Simulation summary

| formula | space group | case | method | 3rd-order/2nd-order force ratio in percent for thermal displacements with classical statistics | 100 × τ_4ph⁻¹/τ_total⁻¹ for heat-carrying modes | percentage contribution of tunneling to thermal conductivity |
|---|---|---|---|---|---|---|
| monoclinic Ag2AuAlF6 | C2/m, No. 12 | calculated at 300 K | r2SCAN meta-GGA | 20 | 26 | 20 |